crystal & space group & case & method & remark & result \\
\hline
Ba$_{2}$MgZrSe$_{5}$ & Cmc2$_{1}$ & - & r²SCAN+rVV10 & - & centroid of the Ba-projected phonon DOS 87 cm^-1; centroid of the Mg-projected phonon DOS 249 cm^-1; centroid of the Zr-projected phonon DOS 134 cm^-1; centroid of the Se-projected phonon DOS 131 cm^-1 \\
C$_{24}$H$_{38}$N$_{6}$O$_{4}$P$_{2}$PdS$_{4}$ & P$\bar{1}$ & - & r²SCAN+rVV10 & - & average QTAIM charge of N -1.45 e; average QTAIM charge of H 0.06 e; average QTAIM charge of Pd 0.38 e; average QTAIM charge of C 0.28 e; average QTAIM charge of P 3.28 e; average QTAIM charge of O -1.37 e \\
Cu$_{2}$Cr$_{3}$GeS$_{8}$ & R$\bar{3}$m & temperature: 300 K & DFT (r2SCAN) & metallic, and in good metals electrons carry most of the heat; the lattice part leaves out scattering by electrons, so may be too high & lattice contribution to the thermal conductivity parallel to a 13 W/(m·K); κ$_{L}$,b 13 W/(m·K); lattice part of the thermal conductivity along c 13 W/(m·K) \\
AgReBr$_{6}$ & R$\bar{3}$ & - & r²SCAN+rVV10 & - & shortest Re–Br distance 2.48 Å; shortest Ag–Br distance 2.80 Å \\
MnInSn$_{2}$S$_{5}$ & P2$_{1}$ & - & r²SCAN+rVV10 shifted to the HSE06 gap & - & long-wavelength limit of the optical refractive index n$_{∞}$ 3.15; high-frequency relative permittivity 9.92; refractive index at 589 nm 3.21; long-wavelength birefringence 0.222; birefringence at a wavelength of 589 nm 0.110; lowest photon energy with direct absorption coefficient α$_{dir}$ ≥ 1 μm⁻¹ 0.83 eV \\
Hf2Fe2Si2C & C2/m & - & DFT (r2SCAN) & - & Fe-site μ$_{spin}$ magnitude (incl. SOC) 0.52 Bohr magnetons \\
ScMgGaAl & Pmmm & - & DFT (r2SCAN) & - & real part of the dielectric function at 633 nm 2.5; imaginary permittivity ε″ at 633 nm 30 \\
BaCa$_{3}$Pd$_{8}$ & P3m1 & - & DFT (r2SCAN) & - & 5p orbital population per Ba atom (occupied states) 5.9; barycentre of the filled part of the Ba 5p band referenced to the Fermi energy -13.48 eV; 4d orbital population per Pd atom (occupied states) 9.5; barycentre of the filled part of the Pd 4d band referenced to the Fermi energy -2.68 eV \\
NbIr & P4/mmm & -0.8% biaxial strain in the (110) plane & DFT (PBEsol) & - & lowest ω$_{opt}$(Γ) (< 0 if imaginary) 151.0 cm^-1 \\
Ba$_{2}$SnOF$_{6}$ & Cc & - & DFT (r2SCAN) & - & second-order elastic constant C$_{11}$ 92.0 GPa; second-order elastic constant C$_{12}$ 42.6 GPa; second-order elastic constant C$_{13}$ 39.9 GPa; second-order elastic constant C$_{22}$ 89.1 GPa; second-order elastic constant C$_{23}$ 50.0 GPa; second-order elastic constant C$_{33}$ 118 GPa \\
La$_{2}$Cu$_{2}$O$_{5}$ & C2/c & - & DFT (r2SCAN) & - & enthalpy of formation -2.37 eV atom⁻¹ \\
Cs$_{3}$TlV$_{2}$Cl$_{9}$ & C2/m & - & r²SCAN+U+rVV10 shifted to the HSE06 gap & - & long-wavelength limit of the optical refractive index n$_{∞}$ 2.41; high-frequency relative permittivity 5.79; refractive index at 589 nm 1.81; long-wavelength birefringence 1.355; birefringence at a wavelength of 589 nm 0.351 \\
aluminum vanadate & C222$_{1}$ & negative charge carriers (e⁻) & r²SCAN with spin–orbit coupling & - & Seebeck coefficient α for a doping density of 1e+18/cm³ at 300 K -750 μV K⁻¹; Seebeck coefficient α for a doping density of 1e+19/cm³ at 300 K -552 μV K⁻¹; Seebeck coefficient α for a doping density of 1e+20/cm³ at 300 K -354 μV K⁻¹; Seebeck coefficient α for a doping density of 1e+21/cm³ at 300 K -168 μV K⁻¹ \\
A15 Nb3Si & Pm-3n & Re substituting for Nb, 1 in 24 & DFT (r2SCAN) & - & substitutional energy -0.31 eV \\
MgFe$_{2}$Pd$_{9}$ & P4/mmm & - & DFT (r2SCAN) & - & shear modulus of elasticity 59.6 GPa; Young's modulus 160 GPa; Poisson's ratio 0.34; crystal density 10.3 g/cc; bulk modulus of elasticity 168 GPa; elastic anisotropy (universal index) 1.1 \\
Ag$_{2}$SiS$_{3}$ & P2$_{1}$/c & negative charge carriers (e⁻) & HSE06 with spin–orbit coupling & - & Seebeck coefficient α for a doping density of 1e+18/cm³ at 900 K -473 μV K⁻¹; Seebeck coefficient α for a doping density of 1e+19/cm³ at 900 K -279 μV K⁻¹; Seebeck coefficient α for a doping density of 1e+20/cm³ at 900 K -116 μV K⁻¹ \\